Compound	Symmetry	Theory	Mixing enthalpy with respect to Fm$\bar{3}$m RbCl and Fm$\bar{3}$m RbI [meV per atom]
Rb2ICl	P4/mmm	PBE+D3	40.70